shcherbinaite (V2O5), under uniaxial strain of +1.5% in the [010] direction by DFT-HSE06 (remark: doubtful: it relaxed to a cell whose proportions differ from the given one's by over 8%) → frequency of the lowest Γ-point optical mode (negative values denote imaginary frequencies) 59.39 cm-1
ZrB12 (space group No. 225) by DFT-r2SCAN → average phonon frequency of the Zr atoms 134 cm-1, average phonon frequency of the B atoms 681 cm-1
MgGeSb2 (space group I-42d) by DFT-r2SCAN (remark: without LO-TO splitting) → highest Γ-point phonon frequency 258 cm-1
Ti2Nb, thin film exposing the (001) face, roughly 13 Å in thickness, outermost Ti sites occupied by Hf by DFT-HSE06 → work function φ 3.3 eV
Th2(CN2)N2 (space group No. 164), (01-11) surface by DFT-r2SCAN → ΔE_ads of undissociated H2 at the r²SCAN level -0.10 eV
Y2Fe5Co12 (space group No. 166) by r²SCAN+SOC → magneto-crystalline anisotropy energy density K_MCA 2.73 MJ/m³, magnetic anisotropy energy (MAE) 0.25 meV per magnetic atom, anisotropy field Ba 4.4 T, magnetic hardness parameter √(K/(μ₀M_s²)) 1.19, theoretical maximum energy product 485 kJ/m³, spin magnetization μ₀M 1.56 T
Cr2SeS2 (space group Immm) by DFT-r2SCAN → maximum spin moment within an atomic sphere 2.75 μB
Pt9LiAg2 (space group No. 164), (0001) plane strained biaxially by -0.8% by SevenNet-0 (machine-learned potential) → total energy per atom referenced to zero strain 1.573 meV per atom, half-trace of the in-plane stress tensor (compression negative) -2.060 GPa